First-principles data

We ran r²SCAN on CaHfAu<sub>2</sub> (space group No. 123) and found that its bare intraband plasma frequency ħω_p is 4.74 eV, its lowest principal unscreened plasma frequency is 2.92 eV, its position of the lowest plasmon resonance is 11.90 eV, its plasmonic quality factor −ε<sub>1</sub>/ε<sub>2</sub> at 633 nm is 0.13, its total solar absorptance of an opaque surface is 45 % and its visible light transmission (VLT) through a 10 nm film is 39 %.
We ran r²SCAN on CaNi5Sn3 (space group Cmcm) and found that its bare intraband plasma frequency ħω_p is 3.12 eV, its lowest principal unscreened plasma frequency is 2.44 eV, its position of the lowest plasmon resonance is 14.46 eV, its plasmonic quality factor −ε<sub>1</sub>/ε<sub>2</sub> at 633 nm is 0.27, its total solar absorptance of an opaque surface is 42 % and its visible light transmission (VLT) through a 10 nm film is 34 %.
We ran r²SCAN on BiSc<sub>6</sub>Se<sub>3</sub>S<sub>2</sub> (space group No. 12) and found that its bare intraband plasma frequency ħω_p is 2.64 eV, its lowest principal unscreened plasma frequency is 1.89 eV, its position of the lowest plasmon resonance is 18.10 eV, its plasmonic quality factor −ε<sub>1</sub>/ε<sub>2</sub> at 633 nm is 0.18, its total solar absorptance of an opaque surface is 50 % and its visible light transmission (VLT) through a 10 nm film is 55 %.
We ran r²SCAN on Rh2ZrGa (space group I4/mmm) and found that its bare intraband plasma frequency ħω_p is 4.79 eV, its lowest principal unscreened plasma frequency is 1.81 eV, its position of the lowest plasmon resonance is 14.81 eV, its total solar absorptance of an opaque surface is 45 %, its visible light transmission (VLT) through a 10 nm film is 21 % and its width of the hyperbolic region is 0.77 eV.
We ran r²SCAN on MnCuAl (space group P4/nmm) and found that its bare intraband plasma frequency ħω_p is 4.46 eV, its lowest principal unscreened plasma frequency is 3.42 eV, its position of the lowest plasmon resonance is 16.16 eV, its plasmonic quality factor −ε<sub>1</sub>/ε<sub>2</sub> at 633 nm is 0.02, its total solar absorptance of an opaque surface is 40 % and its visible light transmission (VLT) through a 10 nm film is 23 %.
We ran r2SCAN+rVV10 on Y<sub>4</sub>SbSe<sub>3</sub> (space group No. 65) and found that its bare intraband plasma frequency ħω_p is 4.13 eV, its lowest principal unscreened plasma frequency is 3.92 eV, its position of the lowest plasmon resonance is 15.64 eV, its plasmonic quality factor −ε<sub>1</sub>/ε<sub>2</sub> at 633 nm is 0.08, its total solar absorptance of an opaque surface is 48 % and its visible light transmission (VLT) through a 10 nm film is 69 %.
We ran r2SCAN+rVV10 on BaIrSb (space group No. 198) and found that its bare intraband plasma frequency ħω_p is 2.39 eV, its position of the lowest plasmon resonance is 11.56 eV, its total solar absorptance of an opaque surface is 52 %, its visible light transmission (VLT) through a 10 nm film is 24 % and its average interband ε₂ between 800 and 2500 nm is 20.
When Y4MgZn5 (space group P4/mmm) is calculated with r²SCAN, the bare intraband plasma frequency ħω_p is 3.54 eV, the lowest principal unscreened plasma frequency is 3.04 eV, the position of the lowest plasmon resonance is 12.87 eV, the plasmonic quality factor −ε<sub>1</sub>/ε<sub>2</sub> at 633 nm is 0.26, the total solar absorptance of an opaque surface is 40 % and the visible light transmission (VLT) through a 10 nm film is 27 %.